{"formula": "FeNi3", "sg": "I4/mmm, No. 139", "xc": "DFT-PBEsol", "unit cell volume (Z = 2) [Å³]": 84.63}
{"formula": "Al4GaP4As", "sg": "R3m, No. 160", "xc": "PET-OMat-S (machine-learned potential)", "unit cell volume (hexagonal axes) [Å³]": 641.5, "number of formula units Z": 3}
{"formula": "Sc4Ca3O9", "sg": "R3, No. 146", "xc": "DFT-r2SCAN", "unit cell volume (hexagonal axes) [Å³]": 619.7, "number of atoms in the cell": 48}
{"formula": "AgGe3Te4", "sg": "Pm-3m, No. 221", "xc": "r²SCAN+rVV10", "unit cell volume (Z = 1) [Å³]": 205.4, "volume per atom [Å³]": 25.67}
{"formula": "Co2N", "sg": "P-31m, No. 162", "xc": "DFT-PBEsol", "unit cell volume (9 atoms) [Å³]": 78.58}
{"formula": "Zn3Hg2Cd3S8", "sg": "P3m1, No. 156", "xc": "DFT-HSE06", "unit cell volume [Å³]": 375.7, "number of formula units Z": 1}
{"formula": "Ga2V2Nb", "sg": "P4/mbm, No. 127", "xc": "DFT-r2SCAN", "unit cell volume (Z = 2) [Å³]": 150.5, "volume per atom [Å³]": 15.05}
{"formula": "TaTiNbAu", "sg": "P4mm", "xc": "SOGGA11", "unit cell volume (Z = 1) [Å³]": 70.72}
{"formula": "Mo3TiSi8", "sg": "Pm, No. 6", "xc": "DFT-r2SCAN", "unit cell volume (Z = 1) [Å³]": 171.2, "volume per atom [Å³]": 14.27}
{"formula": "TaYO4", "sg": "P-4m2, No. 115", "xc": "DFT-PBEsol", "unit cell volume [Å³]": 67.22, "number of formula units Z": 1}
{"formula": "TlCl", "sg": "P63/mmc, No. 194", "xc": "r²SCAN+rVV10", "unit cell volume (4 atoms) [Å³]": 158.7}
{"formula": "NiAs-type IrSn", "sg": "P63/mmc", "xc": "DFT-PBEsol", "unit cell volume [Å³]": 76.56, "number of formula units Z": 2}